Within r2SCAN+rVV10, Sr2GeSe4 (Ama2) is found to have a cell volume of 804.4 Å³, a number of formula units Z of 4 and a volume per atom of 28.73 Å³.
Within GGA-PBEsol, Ge2 Se3 (C2/c, #15) is found to have a unit cell volume (20 atoms) of 456.7 Å³.